Computed values

crystal	symmetry	system	theory	bulk modulus B0 [GPa]
Sc2IrCu	Fm-3m, no. 225	-	HISS	136
Co3Pd5	P4/mmm, no. 123	-	DFT-r2SCAN	181
CuBiTe	C2/c, no. 15	with the lattice vectors of AuBiTe	DFT-r2SCAN	15
YCuSi	P63/mmc, no. 194	-	DFT-r2SCAN	101
SrMgSi	Pnma	-	DFT-r2SCAN	46
CoAg2	I4/mmm, no. 139	-	EAM (force field)	131
Rh3P3I5Br	P31m, no. 157	-	rVV10	41
Ba7HfTi6O21	R3	-	DFT-r2SCAN	121